Computed values

| Crystal | Symmetry | Functional | Result |
|---|---|---|---|
| As2 Ga3 In1 P2 | P3m1 | AM05 | volume of the unit cell 185.7 Å³; number of formula units Z 1 |
| Cl12 Re1 Te2 | P-1 | r²SCAN+rVV10 | volume of the unit cell (15 atoms) 404.1 Å³; volume per atom 26.94 Å³ |
| Ir2RhSn4 intermetallic | P1 | SevenNet-0 (machine-learned potential) | volume of the unit cell 143.5 Å³; number of atoms in the cell 7 |
| calcium bismuth antimonide (Ca2Bi5Sb) | P4/mmm | r2SCAN meta-GGA | volume of the unit cell (Z = 1) 242.1 Å³; volume per atom 30.26 Å³ |
| Ge3 N4 Y2 | P2221 | r2SCAN meta-GGA | volume of the unit cell (18 atoms) 268.2 Å³ |
| lead cadmium telluride (PbCdTe2) | R-3m | PET-MAD-S 1.6 (machine-learned potential) | volume of the unit cell (hexagonal axes) 377.4 Å³; number of atoms in the cell 12 |
| platinum silicide (Pt2Si3) | P63/mmc | DFT-LDA | volume of the unit cell 156.8 Å³; number of formula units Z 2 |
| hafnium titanium nitride (Hf4TiN4) | I4/m | r²SCAN+rVV10 | volume of the unit cell (Z = 2) 222.1 Å³ |
| B2 P1 Sb1 | R3m | DFT (PBEsol) | volume of the unit cell (hexagonal axes) 350.9 Å³; number of atoms in the cell 24 |
| TiIrBe4 intermetallic | F-43m | r2SCAN meta-GGA | volume of the unit cell (Z = 4) 237.6 Å³; volume per atom 9.900 Å³ |
| lanthanum iridium boride (LaIr2B2) | Fddd | SevenNet-l3i5 (machine-learned potential) | volume of the unit cell 621.5 Å³; number of atoms in the cell 40; volume per atom 15.54 Å³ |
| MnCo4In3 intermetallic | R-3m | PET-OMat-S (machine-learned potential) | volume of the unit cell (hexagonal axes, 24 atoms) 345.0 Å³ |